Computed values

tetragonal K3PdH5 [P4/mbm, No. 127], positive charge carriers (holes) / HSE06 + SOC / Seebeck coefficient S at T = 600 K and doping concentration 1e+18 cm⁻³: 676 μV K⁻¹ / Seebeck coefficient S at T = 600 K and doping concentration 1e+19 cm⁻³: 478 μV K⁻¹ / Seebeck coefficient S at T = 600 K and doping concentration 1e+20 cm⁻³: 286 μV K⁻¹ / Seebeck coefficient S at T = 600 K and doping concentration 1e+21 cm⁻³: 125 μV K⁻¹
kesterite-type copper zinc germanium sulfide, n-type carriers / r2SCAN + SOC (remark: The undoped crystal's own electrons and holes change the coefficient by 10 μV/K or more up to 10¹⁸ per cm³ at 900 K, and the second set's often at heavier doping and lower temperature too. Those values hang on the gap, and on giving electrons and holes the same relaxation time. r2SCAN usually makes a gap too narrow. HSE06 gives these bands a gap of 1.91 eV) / Seebeck coefficient S at T = 600 K and doping concentration 1e+18 cm⁻³: -468 μV K⁻¹ / Seebeck coefficient S at T = 600 K and doping concentration 1e+19 cm⁻³: -286 μV K⁻¹ / Seebeck coefficient S at T = 600 K and doping concentration 1e+20 cm⁻³: -156 μV K⁻¹ / Seebeck coefficient S at T = 600 K and doping concentration 1e+21 cm⁻³: -63 μV K⁻¹
monoclinic CaYBiSe4 [P2/m, No. 10], n-type carriers / r2SCAN + SOC / Seebeck coefficient S at T = 600 K and doping concentration 1e+18 cm⁻³: -575 μV K⁻¹ / Seebeck coefficient S at T = 600 K and doping concentration 1e+19 cm⁻³: -377 μV K⁻¹ / Seebeck coefficient S at T = 600 K and doping concentration 1e+20 cm⁻³: -184 μV K⁻¹ / Seebeck coefficient S at T = 600 K and doping concentration 1e+21 cm⁻³: -44 μV K⁻¹
orthorhombic ScGaS3 [Pnma, No. 62], positive charge carriers (holes) / HSE06 + SOC / Seebeck coefficient S at T = 600 K and doping concentration 1e+18 cm⁻³: 697 μV K⁻¹ / Seebeck coefficient S at T = 600 K and doping concentration 1e+19 cm⁻³: 499 μV K⁻¹ / Seebeck coefficient S at T = 600 K and doping concentration 1e+20 cm⁻³: 307 μV K⁻¹ / Seebeck coefficient S at T = 600 K and doping concentration 1e+21 cm⁻³: 138 μV K⁻¹
rhombohedral SrCaTeSe [R3m, No. 160], n-type carriers / HSE06 + SOC / Seebeck coefficient S at T = 600 K and doping concentration 1e+18 cm⁻³: -573 μV K⁻¹ / Seebeck coefficient S at T = 600 K and doping concentration 1e+19 cm⁻³: -376 μV K⁻¹ / Seebeck coefficient S at T = 600 K and doping concentration 1e+20 cm⁻³: -188 μV K⁻¹ / Seebeck coefficient S at T = 600 K and doping concentration 1e+21 cm⁻³: -57 μV K⁻¹
Sr7H12Br2 [P-6], holes / HSE06 + SOC / Seebeck coefficient S at T = 600 K and doping concentration 1e+18 cm⁻³: 752 μV K⁻¹ / Seebeck coefficient S at T = 600 K and doping concentration 1e+19 cm⁻³: 553 μV K⁻¹ / Seebeck coefficient S at T = 600 K and doping concentration 1e+20 cm⁻³: 356 μV K⁻¹ / Seebeck coefficient S at T = 600 K and doping concentration 1e+21 cm⁻³: 163 μV K⁻¹
monoclinic PdSiSe3 [C2/m, No. 12], n-type carriers / r2SCAN + SOC (remark: The undoped crystal's own electrons and holes change the coefficient by 10 μV/K or more up to 10¹⁸ per cm³ at 900 K, and the second set's often at heavier doping and lower temperature too. Those values hang on the gap, and on giving electrons and holes the same relaxation time. r2SCAN usually makes a gap too narrow) / Seebeck coefficient S at T = 600 K and doping concentration 1e+18 cm⁻³: -580 μV K⁻¹ / Seebeck coefficient S at T = 600 K and doping concentration 1e+19 cm⁻³: -383 μV K⁻¹ / Seebeck coefficient S at T = 600 K and doping concentration 1e+20 cm⁻³: -202 μV K⁻¹ / Seebeck coefficient S at T = 600 K and doping concentration 1e+21 cm⁻³: -82 μV K⁻¹
BiOSe [I4/mmm], holes / r2SCAN + SOC (remark: The undoped crystal's own electrons and holes change the coefficient by 10 μV/K or more up to 10¹⁹ per cm³ at 600 K and up to 10²⁰ at 900 K, and the second set's often at heavier doping and lower temperature too. Those values, of which some even have their sign reversed, hang on the gap, and on giving electrons and holes the same relaxation time. r2SCAN usually makes a gap too narrow. HSE06 gives these bands a gap of 0.86 eV) / Seebeck coefficient S at T = 600 K and doping concentration 1e+18 cm⁻³: -10 μV K⁻¹ / Seebeck coefficient S at T = 600 K and doping concentration 1e+19 cm⁻³: 497 μV K⁻¹ / Seebeck coefficient S at T = 600 K and doping concentration 1e+20 cm⁻³: 349 μV K⁻¹ / Seebeck coefficient S at T = 600 K and doping concentration 1e+21 cm⁻³: 154 μV K⁻¹